DFT (r2SCAN) gives Er₂Fe₁₇C₃ [R-3m] a bulk modulus of 155 GPa.

DFT (r2SCAN) gives TiAuZn₄ [P6/mmm] a shear modulus of 47.4 GPa, a Young's modulus of 125 GPa, a Poisson ratio of 0.32, a density of 9.36 g/cm³, a hydrostatic bulk modulus of 117 GPa and a universal anisotropy index of 0.81.

DFT (PBEsol) gives CdZn₃Se₂Te₂ [Pmm2] a volume of 26.5 Å³ per atom.

r2SCAN+rVV10 predicts that a nickel dopant on a platinum site (Ni(Pt)) (site 1 of 4) in V₂Pt₉Ag [P4/mmm] (1 in every 18 substituted) has a substitution energy of 0.37 eV.

hybrid DFT (HSE06) gives interstitial hydrogen (Hᵢ) in β-tin monosulfide [Cmcm] (remark: By its imaginary polar vibration the perfect crystal would distort at 0 K, and these numbers are for the undistorted form) a transition level above valence band (+1/0) of 0.57 eV and a transition level below conduction band (+1/0) of 0.00 eV.

DFT (r2SCAN) gives LaAcCrN4 [P21/m] a formation energy of -1.29 eV per atom.

DFT (r2SCAN) predicts that YMnRh2 [Fm-3m] has an elastic constant (C11) of 203 GPa, an elastic constant (C12) of 101 GPa and an elastic constant (C44) of 55.5 GPa.

DFT (r2SCAN) gives Zn₃Al₂S₆ [R3] a largest longitudinal e of 0.14 C/m², a largest longitudinal d of 2.3 pC/N, a largest shear d of 4.7 pC/N, a size of hydrostatic d of 1.1 pC/N, a largest longitudinal g of 33.2 mV m/N and a largest thickness coupling k2 of 0.3 %.

r2SCAN, intrinsic part, bands filled at 300 K predicts that SrSnP [P4/nmm] has a spin Hall conductivity in r2SCAN of 36 ħ/e S/cm and a spin Hall conductivity in r2SCAN with the spin along its own flow of 41 ħ/e S/cm.

DFT (r2SCAN) gives Y₂Zn₇In [P-4m2] an absorption of a small sphere in water (400 to 700 nm) of 18 μm²/μm³ and an absorption of a small sphere in water (700 to 1350 nm) of 5.8 μm²/μm³.

r2SCAN+rVV10 gives the (001) surface of BaSr3Ir [P21] (ending in BaSr over Ir) a surface energy of 0.34 J/m².

r2SCAN+U+rVV10 predicts that Mn2Sb3O6Cl [P2/c] has a hole density of states mass of 4.1 m_e, an effective density of valence states at 300 K of 2.1e+20 per cm³ and a distance to the next valence band of its spin of 0.04 eV.

hybrid DFT (HSE06) predicts that FrAcSe₂ [R-3m] has a calculated band gap of 3.18 eV.

optPBE-vdW gives HfMoN₂ [Pnma] (remark: doubtful: it includes the strain energy of another functional's geometry) a formation energy of -1.24 eV per atom.

DFT (r2SCAN) gives MgRhSn4 [I4/mcm] a formation energy of -0.21 eV per atom.

r2SCAN + SOC gives ordered CdTe₀.₇₅Se₀.₂₅ [P-43m] a valence split off energy of 0.74 eV, a valence spin splitting of 0.00 meV and a conduction spin splitting of 0.00 meV.